r²SCAN gives rhombohedral Y8C3Se4S in R-3m, #166 an imaginary part of the dielectric constant due to interband transitions at 0.5 eV of 9.4, an imaginary part of the dielectric constant due to interband transitions at 0.75 eV of 2.9, an imaginary part of the dielectric constant due to interband transitions at 1 eV of 1.4, an imaginary part of the dielectric constant due to interband transitions at 1.25 eV of 1.0, an imaginary part of the dielectric constant due to interband transitions at 1.5 eV of 0.98 and an imaginary part of the dielectric constant due to interband transitions at 2 eV of 6.1.
r²SCAN+U+rVV10 gives Cs2KCrCl6 in Fm-3m an average Bader volume per Cs atom of 38.6 Å3, an average Bader volume per K atom of 18.8 Å3, an average Bader volume per Cr atom of 9.0 Å3 and an average Bader volume per Cl atom of 31.7 Å3.
r²SCAN predicts that CuAuSe4 in P21/m has a closest Cu–Se contact distance of 2.40 angstrom, a shortest Se–Se bond length of 2.41 angstrom and a closest Au–Se contact distance of 2.50 angstrom.
r²SCAN predicts that tetragonal LaNiSb2 in P4/nmm, #129 has a volume-normalised absorption cross-section of a small spherical particle in water over 400–700 nm of 19 μm²/μm³ and a volume-normalised absorption cross-section of a small spherical particle in water over 700–1350 nm of 6.8 μm²/μm³.